Calculated properties

Nb2CuGa3 (space group P63/mmc) by DFT (r2SCAN) => elastic tensor component C11 303 GPa, elastic tensor component C12 92.3 GPa, elastic tensor component C13 98.2 GPa, elastic tensor component C33 345 GPa, elastic tensor component C44 103 GPa